Calculated properties

NaHgSb (P63/mmc) by PBE → unit cell volume (Z = 2) 183.6 Å³, volume per atom 30.60 Å³
titanium dioxide (#62) by Buckingham (force field) → cell volume 205.3 Å³, number of atoms in the cell 12, volume per atom 17.11 Å³
Pb2SSe (P4/mmm) by PBEsol → cell volume 108.4 Å³, number of atoms in the cell 4
SiC (P42/mnm) by LDA → unit cell volume 85.22 Å³, number of formula units Z 4, volume per atom 10.65 Å³
CaHfIrGa intermetallic (#216) by r2SCAN+SOC → volume of the conventional unit cell (16 atoms) 282.0 Å³
TiRh2Al3 (P4/mmm) by r2SCAN → volume of the conventional unit cell 85.14 Å³, number of atoms in the cell 6
Zr3O (R-3c) by PBEsol → cell volume (hexagonal axes) 418.4 Å³, number of formula units Z 6
diplatinum silicide (#139) by HSE06 → cell volume 91.98 Å³, number of atoms in the cell 6, volume per atom 15.33 Å³
As2 Cs1 O8 Ta1 (#12) by PET-MAD-S 1.6 (machine-learned potential) → unit-cell volume (Z = 2) 431.0 Å³
Pt₃Te₂ (platinum telluride) (#155) by mBEEF → cell volume (hexagonal axes, Z = 3) 307.1 Å³
ordered Ta₀.₄Nb₀.₆As (#12) by PBEsol → volume of the conventional unit cell (20 atoms) 366.6 Å³
Br1 Cs2 I1 (#225) by r2SCAN+rVV10 → unit cell volume 687.4 Å³, number of formula units Z 4
Fe2CoPtB2 (Fmm2) by r2SCAN (remark: doubtful) → conventional cell volume 237.4 Å³, number of atoms in the cell 24
Cl3 K2 P3 Ta2 (#38) by MACE-MPA-0 (machine-learned potential) → unit-cell volume 462.7 Å³, number of atoms in the cell 20
Ti₂V₂Mn intermetallic (#139) by MACE-MPA-0 (machine-learned potential) → cell volume (10 atoms) 139.6 Å³
ScInTe₃ (scandium indium telluride) (#11) by PBEsol → cell volume (10 atoms) 325.5 Å³, volume per atom 32.55 Å³